First-principles data

lithium zirconium nitride (Li2ZrN2) (space group P-3m1, No. 164) | r²SCAN | theoretical density 4.37 g/cm^3 | atomization energy per atom 4.99 eV/atom
AgTaW2 (space group Cmm2) | PBEsol+SOC (remark: doubtful: it includes the strain energy of another functional's geometry) | heat of formation 0.2 eV/atom
GaInAl2O6 (space group P-3m1, No. 164), neutral O monovacancy (V_O) (next to 3 Al), 30-atom cell, chemical potentials of the pure elements | LDA (remark: doubtful: it includes the strain energy of another functional's geometry) | formation energy 7.0 eV
YB6 (space group Pm-3m) | r²SCAN | unit-cell parameter a 4.089 Å | theoretical density 3.734 g/cm^3 | mean nearest-neighbor separation 1.824 Å | minimum first-shell distance around Y 3.004 Å | largest Y–ligand distance in the first coordination shell 3.004 Å; vs experimental value: a = 4.1 Å (CaB6 type, polycrystal, Y-rich phase boundary), density 3.67 g/cm³ (CaB6 type)